Simulation summary

[r²SCAN+U] tetragonal Sr3Cr2O6 [I4/mmm]: unit cell volume (Z = 2) = 301.0 Å³
[DFT-HSE06] rhombohedral HgZn4SeTe4 [R3m]: volume of the conventional unit cell (hexagonal axes) = 870.9 Å³, number of formula units Z = 3, volume per atom = 29.03 Å³
[rev-vdW-DF2] wurtsalt ZnZrN2 [P3m1]: volume of the conventional unit cell = 49.24 Å³, number of formula units Z = 1
[vdW-DF-cx] trigonal SbTe [P-3m1]: volume of the conventional unit cell = 377.6 Å³, number of formula units Z = 6
[DFT-HSE06] EuVO4 [I41/amd]: unit cell volume (Z = 4) = 332.6 Å³
[DFT-PBEsol] hexagonal Cd2ZnS3 [P63mc]: unit-cell volume = 273.7 Å³, number of atoms in the cell = 12
[DFT-r2SCAN] tetragonal Ir2PtBe [P4mm]: volume of the conventional unit cell = 51.20 Å³, number of formula units Z = 1, volume per atom = 12.80 Å³
[r²SCAN+rVV10] hexagonal Hf2PS2 [P63/mmc]: volume of the unit cell = 206.9 Å³, number of atoms in the cell = 10